Crystal; Space group; System; Functional; Remark; Result
ZrMo2N3; P4/nmm, #129; -; HSE06 hybrid DFT; -; calculated Eg 0.00 eV
RbTmO2; R-3m, #166; N incorporated on the O sublattice (NO), growth conditions giving the lowest defect formation energy; r2SCAN with HSE06 band edges; -; defect formation energy E^f for a mid-gap Fermi level 2.32 eV
WO3; Pbcn; N on O's site, site 8d at 0.22 0.49 0.01; r2SCAN with HSE06 band edges; -; "charge-state transition level (+/−) referenced to the VBM 1.64 eV; charge-state transition level (+/−) under the CBM 1.24 eV"
amorphous Si3N4; -; I on N's site; HSE06 hybrid DFT; "this method missed its lab check in oxides; a learned potential made the glass; only 3 of 6 sites gave a value"; "standard deviation of the site distribution of vertical levels for the +2 to +1 transition, referenced to the valence band top 0.22 eV; standard deviation of the site distribution of vertical levels for the -1 to 0 transition, referenced to the valence band top 0.42 eV"
Li8NbO6; P-1; -; r2SCAN meta-GGA; -; formation energy per atom -2.18 eV per atom
ScTi2Ni2; P4/mbm, #127; -; r2SCAN meta-GGA; -; "elastic tensor component C11 174 GPa; elastic tensor component C12 135 GPa; elastic tensor component C13 95.3 GPa; elastic tensor component C33 176 GPa; elastic tensor component C44 30.2 GPa; elastic tensor component C66 59.7 GPa"
PrTc4Si2; Cmmm; -; r2SCAN meta-GGA; -; "ρ 8.25 g/cm³; energy relative to competing phases 24 meV/atom; Fermi-level density of states 0.80 per eV per atom"
Sc5Si3; P63/mcm, #193; elements: metals; r2SCAN meta-GGA; another defect is cheaper; lowest E_f (antisite pair) 4.73 eV
Sr2SnO2S2; C2/m, #12; -; r2SCAN meta-GGA; -; "electron Fröhlich coupling constant 1.82; electron polaron binding energy Ep 74 meV; electron-polaron mass m_pol 0.55 mₑ; dimensionless Fröhlich hole–phonon coupling constant 3.89; polaron binding energy Ep (holes) 162 meV; average LO phonon energy 40 meV"
HfGaSi; Cmcm, #63; -; r2SCAN meta-GGA; -; "intensity reflection coefficient at 450 nm 56 %; intensity reflection coefficient at 550 nm 48 %; intensity reflection coefficient at 633 nm 45 %; intensity reflection coefficient at 650 nm 45 %"
SrPbMgO2ICl; Cm, #8; -; MACE-MPA-0 (machine-learned potential); -; compression modulus 27 GPa
DyFe4Al8; I4/mmm; (100) surface, ending in DyAl4 over Al and, on the other side, ending in Al over Al and 4 Fe; r2SCAN meta-GGA; -; "surface energy γ̄ (mean of top and bottom surfaces) 1.65 J m⁻²; mean direction-averaged surface stress (tensile positive) 1.3 N/m"
Hf2Se3S; Pmn21; at 300 K; r2SCAN+rVV10; -; "upper cut-off frequency enclosing 50% of the integrated spectral thermal conductivity κ(ω) 36 cm^-1; upper cut-off frequency enclosing 90% of the integrated spectral thermal conductivity κ(ω) 95 cm^-1"
Fe3Ir2PdNi6; Pmm2, #25; (001) plane strained biaxially by -1.2%; HSE06 hybrid DFT; -; "density of states within about 0.4 eV of the Fermi energy 0.262 states/eV per atom; spin polarization near the Fermi level 9.61 %; maximum local spin moment 3.562 Bohr magnetons"
LaCuSe2; P2/m, #10; -; r2SCAN+rVV10; -; "maximum phonon wavenumber 218 cm^-1; highest LO phonon frequency at Γ 211 cm^-1; ⟨ωph⟩ 125 cm^-1; Debye characteristic temperature from the first moment of the phonon spectrum 240 K; largest gap in the vibrational density of states (VDOS) 0 cm^-1; ZPE 23.2 meV/atom"
MgPbSnS3; P3m1, #156; -; r2SCAN meta-GGA; doubtful: it includes the strain energy of another functional's geometry; formation energy per atom -0.85 eV per atom
TiMnPb; P63/mmc; -; r2SCAN meta-GGA; doubtful; "density of states within about 0.2 eV of the Fermi energy 0.540 states/eV per atom; spin polarization near the Fermi level -21.68 %; maximum local spin moment 3.889 Bohr magnetons"
Hg3Zn4S7; I-4m2; -; GGA-PBEsol; -; "C13 61.22 GPa; C33 92.60 GPa; C44 34.30 GPa; polycrystalline Poisson's ratio ν (Hill average) 0.344; isotropic aggregate VP 4.156 km/s; transverse sound velocity vt of the polycrystalline aggregate 2.027 km/s"
C10H12CuN4O6; P-1, #2; -; HSE06 hybrid DFT; -; calculated Eg 3.64 eV
CuZnGaSe3; Cm, #8; -; r2SCAN meta-GGA; -; formation energy per atom -0.65 eV per atom
FeCoAlSi; Pmmm; -; r2SCAN meta-GGA; -; "normalized volume derivative of the magnetic moment, (V/M)(dM/dV) 6.84; hydrostatic bulk modulus 228 GPa"
ScHfGaGe3; Amm2, #38; -; r2SCAN meta-GGA; -; "imaginary part of the interband dielectric function at 0.5 eV 52; imaginary part of the interband dielectric function at 0.75 eV 48; imaginary part of the interband dielectric function at 1 eV 35; imaginary part of the interband dielectric function at 1.25 eV 25; imaginary part of the interband dielectric function at 1.5 eV 22; imaginary part of the interband dielectric function at 2 eV 23"
CdSr2Ca2O5; Cm; -; PBEsol+D3; doubtful: it includes the strain energy of another functional's geometry; formation energy per atom -2.74 eV per atom
cation-ordered wurtzite Zn3WN4; -; N on the W site (NW); r2SCAN with HSE06 band edges; -; "charge-state transition level (3+/2+) referenced to the VBM 1.19 eV; charge-state transition level (3+/2+) under the CBM 2.65 eV; charge-state transition level (2+/−) referenced to the VBM 1.61 eV; charge-state transition level (2+/−) under the CBM 2.23 eV"